Calculated properties

Compound  Symmetry  Method  Remark  Result
ordered Cd0.75Zn0.25Se0.75Te0.25  Pm  DFT-PBEsol  -  unit cell volume (8 atoms) 224.2 Å³
SrPaCl6  C2/m  r²SCAN+rVV10  -  unit cell volume (Z = 2) 503.5 Å³
Pt4Al  I4/m  PET-OMat-S (machine-learned potential)  -  conventional cell volume 153.4 Å³; number of formula units Z 2; volume per atom 15.34 Å³
Ge2BiSbTe5  Cm  PET-MAD-S 1.6 (machine-learned potential)  -  conventional cell volume (18 atoms) 589.5 Å³; volume per atom 32.75 Å³
Cs3RbMg2Pb2  Pm  DFT-r2SCAN  -  unit cell volume 383.4 Å³; number of atoms in the cell 8; volume per atom 47.93 Å³
PdRuGe  P63/mmc  HISS  -  unit cell volume (Z = 2) 83.64 Å³
Pt5Mg  P4/mmm  MACE-MPA-0 (machine-learned potential)  -  unit cell volume 93.66 Å³; number of atoms in the cell 6
InGa3Al2P6  C222  DFT-PBEsol  -  volume of the unit cell 504.7 Å³; number of formula units Z 2
KScRu2O6  P4/mmm  MACE-MPA-0 (machine-learned potential)  -  cell volume 121.0 Å³; number of formula units Z 1
Lu2RhIr  Fm-3m  DFT-r2SCAN  -  volume of the unit cell (16 atoms) 296.3 Å³
Cd2Pt3Si  R-3m  DFT-HSE06  -  unit cell volume (hexagonal axes, 18 atoms) 298.8 Å³
Sr2Pt3AuAl4  P-4m2  DFT-r2SCAN  -  unit cell volume 201.4 Å³; number of formula units Z 1
B4N3As  P3m1  SCAN  -  unit-cell volume (Z = 1) 60.22 Å³; volume per atom 7.528 Å³
Al3SbAs2  P3m1  DFT-PBEsol  doubtful  unit cell volume 149.9 Å³; number of formula units Z 1; volume per atom 24.98 Å³
ScInZnSe3  Cmcm  AM05  -  cell volume (24 atoms) 574.1 Å³
UAuGa  P6_3/mmc  DFT-HSE06  -  unit cell volume 118.5 Å³; number of atoms in the cell 6
Sc2Re  Pm  DFT-r2SCAN  -  unit cell volume (Z = 22) 1391 Å³
Ge3Pb5  Fmm2  PET-MAD-S 1.6 (machine-learned potential)  -  unit cell volume (Z = 4) 1092 Å³; volume per atom 34.11 Å³
K2MgSiO4  F-43m  MACE-MPA-0 (machine-learned potential)  -  volume of the conventional unit cell (32 atoms) 550.4 Å³
AlBNAs  P3m1  rVV10  -  conventional cell volume 112.1 Å³; number of formula units Z 2
Rb2BaH4  I-42d  DFT-r2SCAN  -  volume of the unit cell (Z = 4) 600.6 Å³; volume per atom 21.45 Å³
Al6PAs4Sb  P3m1  HISS  -  conventional cell volume 278.8 Å³; number of atoms in the cell 12; volume per atom 23.23 Å³
Sr2HfNbO6  P4/mmm  DFT-PBE  -  unit cell volume (10 atoms) 138.0 Å³
CaOsSi3  I4mm  DFT-r2SCAN  -  volume of the unit cell 173.8 Å³; number of formula units Z 2
CsPu3F10  C2/m  r²SCAN+U  -  cell volume V (56 atoms) 912.2 Å³
Fe2CoCu  Pmmm  DFT-PBEsol  -  cell volume 43.88 Å³; number of formula units Z 1
TaB2PO8  R3  DFT-r2SCAN  -  unit-cell volume (hexagonal axes) 1686 Å³; number of atoms in the cell 108
Ta2N2PBr  Pc  PET-OMAD-S (machine-learned potential)  -  cell volume (12 atoms) 223.9 Å³; volume per atom 18.66 Å³
Au2Ag  I4/mmm  EAM (force field)  -  unit cell volume 101.3 Å³; number of atoms in the cell 6
WTaAl2  Cmmm  PET-OMAD-S (machine-learned potential)  -  volume of the conventional unit cell 125.8 Å³; number of atoms in the cell 8
HgSi2O5  Pbcn  r²SCAN0  -  volume of the conventional unit cell 465.9 Å³; number of atoms in the cell 32; volume per atom 14.56 Å³
rock-salt ZnO  Fm-3m  vdW-DF3-opt1  -  cell volume V 78.14 Å³; number of atoms in the cell 8